Calculations on the sodium zinc aluminum selenide NaZn2AlSe4 (space group P1) with DFT-PBEsol yield a volume of the unit cell (16 atoms) of 387.6 Å³.